Simulation summary

* AgAl3 [P2/c]: r2SCAN meta-GGA position of the reflectivity dip 450 nm, reflectivity at the dip wavelength 77 %
* Ca2RhAl3 [P63/mmc]: r2SCAN meta-GGA position of the reflectivity dip 530 nm, reflectivity at the dip wavelength 52 %
* La3Ni3Bi4 [I-43d]: r2SCAN meta-GGA position of the reflectivity dip 410 nm, reflectivity at the dip wavelength 42 %
* BaSr5In6 [Cmmm]: r2SCAN meta-GGA position of the reflectivity dip 600 nm, reflectivity at the dip wavelength 54 %